First-principles data

monoclinic SnBa2S4 (P2_1/c) by r2SCAN+rVV10 => cell volume V 804.2 Å³, number of formula units Z 4, volume per atom 28.72 Å³
zinc-blende ZnTe by r2SCAN+rVV10 => volume of the conventional unit cell (Z = 4) 225.0 Å³
orthorhombic MnScSe3 (Pnma) by r²SCAN => unit cell volume (20 atoms) 421.5 Å³
ZrWTe4 (Pc) by PET-MAD-S 1.6 (machine-learned potential) => volume of the unit cell 334.8 Å³, number of formula units Z 2
cubic RuFe3Nb4Sb4 (P-43m) by PBEsol => unit-cell volume (12 atoms) 210.8 Å³, volume per atom 17.57 Å³
cubic MgO (Fm-3m) by MACE-MPA-0 (machine-learned potential) => unit cell volume (Z = 4) 77.12 Å³, volume per atom 9.640 Å³
Cs3CeNd2S6 (C2/m) by r2SCAN+rVV10 => cell volume V 745.7 Å³, number of formula units Z 2, volume per atom 31.07 Å³
ZnNiVO(PO4)2 (Pnma) by r2SCAN+U => cell volume 634.5 Å³, number of formula units Z 4
tetragonal TaCuAg2Te4 (P-42m) by r²SCAN => unit cell volume (Z = 1) 247.7 Å³
orthorhombic SnGe6SeS4Te2 (Imm2) by r²SCAN => cell volume V 679.6 Å³, number of atoms in the cell 28, volume per atom 24.27 Å³
tetragonal VWSi2 (P4mm) by HSE06 => volume of the conventional unit cell (4 atoms) 53.08 Å³
orthorhombic PuScFrSe5 (Cmcm) by r2SCAN+rVV10 => unit cell volume 932.5 Å³, number of formula units Z 4
tetragonal Cu3AsTe4 (I-42m) by PET-OMat-S (machine-learned potential) => volume of the conventional unit cell 434.7 Å³, number of atoms in the cell 16, volume per atom 27.17 Å³
Ni2Zn2Al (Imma) by r²SCAN => cell volume 265.2 Å³, number of formula units Z 4
Cd2MgTe3 (I-4m2) by PBEsol => volume of the conventional unit cell 407.3 Å³, number of formula units Z 2
NaBaSr3Ta3O12 (R-3m) by PBEsol => volume of the unit cell (hexagonal axes, Z = 3) 807.6 Å³
tetragonal Sc4TeSe4 (I4/m) by r²SCAN => cell volume 420.1 Å³, number of atoms in the cell 18, volume per atom 23.34 Å³
Mn3Co2Ni (P4/mmm) by PET-OMat-S (machine-learned potential) => volume of the unit cell 71.45 Å³, number of formula units Z 1
hexagonal VB2 by r²SCAN => cell volume 23.25 Å³, number of formula units Z 1
Sr3MgNb2O9 (P-3c1) by r²SCAN => unit cell volume 384.0 Å³, number of atoms in the cell 30
trigonal GaInPSb (P3m1) by PET-OMat-S (machine-learned potential) => unit cell volume 338.4 Å³, number of formula units Z 3
tetragonal AlCu2Ti (P4/mmm) by LDA => cell volume V 52.12 Å³, number of formula units Z 1
WAg (P4/nmm) by PET-OMAD-S (machine-learned potential) => volume of the unit cell 131.0 Å³, number of formula units Z 4
orthorhombic SnSb (Pmna) by r²SCAN => unit cell volume 454.5 Å³, number of atoms in the cell 16